Within DFT-PBEsol, InAlBAs₃ [Cm] is found to have a lowest optical phonon at the zone centre (negative if imaginary) of 61.21 cm⁻¹, a mean linear thermal expansion coefficient at 300 K of 4.886 10⁻⁶/K, a mean Grüneisen parameter at 300 K of 0.666, a heat capacity at constant pressure at 300 K of 130.02 J/(mol K) and an entropy at 298.15 K of 170.76 J/(mol K).